Within r2SCAN+rVV10, amorphous Sn67Zn33 oxide (remark: a learned potential made the glass) is found to have a mass density (ρ) of 6.313 g/cm³, a Young's modulus E of 118.004 GPa, a mean coordination of the cations of 5.335, an average bond length of 2.045 Å and a ΔE_f of -1.704 eV/atom.
Ga4ON3 in P-43m was studied in r²SCAN, where its calculated density equals 5.90 g/cm³, its decomposition energy (negative if stable) equals 230 meV per atom, its E_coh equals 4.27 eV/atom and its DOS at the Fermi level equals 0.18 per eV per atom.
MnMoN in Pmn21 was studied in r²SCAN, where its calculated density equals 7.93 g/cm³, its decomposition energy (negative if stable) equals 61 meV per atom, its E_coh equals 4.95 eV/atom and its DOS at the Fermi level equals 0.21 per eV per atom.
Within r²SCAN, Tm3S4 in Cmmm is found to have a calculated density of 6.65 g/cm³, a decomposition energy (negative if stable) of 2 meV per atom and a DOS at the Fermi level of 0.21 per eV per atom.
amorphous GaGeAsSe (atomic ratio Ga:Ge:As:Se = 17:26:26:31) was studied in r2SCAN+rVV10 (remark: a learned potential made the glass), where its mass density (ρ) equals 4.912 g/cm³, its Young's modulus E equals 44.313 GPa, its CN_avg equals 3.303, its average bond length equals 2.471 Å and its ΔE_f equals -0.178 eV/atom.
Within r²SCAN, MgIr₂Ga₂ in P4/mbm (remark: elastically unstable) is found to have a calculated density of 12.1 g/cm³.
amorphous GeAsPSe (atomic ratio Ge:As:P:Se = 16:44:7:33) was studied in r2SCAN+rVV10 (remark: a learned potential made the glass), where its mass density (ρ) equals 4.45 g/cm³.
Within r2SCAN+rVV10, amorphous AsSbTeSe (atomic ratio As:Sb:Te:Se = 12:31:5:52) (remark: a learned potential made the glass) is found to have a mass density (ρ) of 5.109 g/cm³, a Young's modulus E of 17.550 GPa, a CN_avg of 2.523, an average bond length of 2.615 Å and a ΔE_f of -0.128 eV/atom.
Within HSE06, Pb4HgS5 in I4 is found to have a calculated density of 7.658 g/cm³, an average distance from each atom to its closest neighbor of 2.776 Å, a lattice parameter a of 9.259 Å, a unit cell dimension c of 6.018 Å and a mean distance between the mercury site and the 5 closest atoms of 2.750 Å.
Within r²SCAN, InGa3O6 in P-1 is found to have a calculated density of 6.13 g/cm³, a decomposition energy (negative if stable) of 12 meV per atom and an E_coh of 4.81 eV/atom.
MnFe5Al4 in Pmm2 was studied in r²SCAN (remark: elastically unstable), where its calculated density equals 5.73 g/cm³.
Mn2AuAl in Fm-3m was studied in r²SCAN, where its calculated density equals 9.01 g/cm³, its decomposition energy (negative if stable) equals 135 meV per atom, its E_coh equals 3.60 eV/atom and its DOS at the Fermi level equals 0.48 per eV per atom.
Co₂HfGe in P6₃/mmc was studied in r²SCAN, where its calculated density equals 10.79 g/cm³, its decomposition energy (negative if stable) equals 95 meV per atom, its E_coh equals 5.30 eV/atom and its DOS at the Fermi level equals 0.41 per eV per atom.
Within r²SCAN, Ni₆Fe₃S₈ in R3̄m is found to have a calculated density of 5.03 g/cm³, a decomposition energy (negative if stable) of 10 meV per atom, an E_coh of 4.34 eV/atom and a DOS at the Fermi level of 0.54 per eV per atom.
Within r²SCAN, LaAuSb₂ in P4/nmm is found to have a calculated density of 9.07 g/cm³, a decomposition energy (negative if stable) of 39 meV per atom, an E_coh of 3.98 eV/atom and a DOS at the Fermi level of 0.24 per eV per atom.
MnPdGa4 in P42/mmc was studied in r²SCAN, where its calculated density equals 7.48 g/cm³, its E_coh equals 3.40 eV/atom and its DOS at the Fermi level equals 0.316 per eV per atom.
Within r2SCAN+rVV10, WBSe₃ in P3̄m1 is found to have a calculated density of 7.58 g/cm³, a decomposition energy (negative if stable) of 7 meV per atom and an E_coh of 5.02 eV/atom.
amorphous Ta62Hf17Ge11Si10 oxide was studied in r2SCAN+rVV10 (remark: a learned potential made the glass), where its mass density (ρ) equals 6.781 g/cm³, its Young's modulus E equals 87.497 GPa, its mean coordination of the cations equals 5.388, its average bond length equals 1.941 Å and its ΔE_f equals -2.982 eV/atom.
potassium auride in Pm3̄m was studied in r2SCAN+rVV10, where its calculated density equals 6.84 g/cm³, its E_coh equals 2.60 eV/atom and its DOS at the Fermi level equals 0.03 per eV per atom.
Within r2SCAN+rVV10, Sc2GeTe4 in Imma is found to have a calculated density of 5.50 g/cm³, a decomposition energy (negative if stable) of 65 meV per atom and an E_coh of 4.20 eV/atom.
MoN2 in Fd-3m was studied in r²SCAN, where its calculated density equals 2.706 g/cm³, its average distance from each atom to its closest neighbor equals 1.835 Å, its lattice parameter a equals 8.474 Å and its mean distance between the molybdenum site and the 4 closest atoms equals 1.835 Å.
NbIBr₂Cl in Immm was studied in r2SCAN+rVV10, where its calculated density equals 4.55 g/cm³, its decomposition energy (negative if stable) equals 25 meV per atom and its E_coh equals 3.54 eV/atom.
ordered ScTe₀.₅Se₀.₅ in R3̄m was studied in r²SCAN, where its calculated density equals 5.39 g/cm³, its decomposition energy (negative if stable) equals 58 meV per atom, its E_coh equals 4.77 eV/atom and its DOS at the Fermi level equals 0.56 per eV per atom.
Ni3Al15Ge4 in Im-3m was studied in r²SCAN, where its calculated density equals 3.94 g/cm³.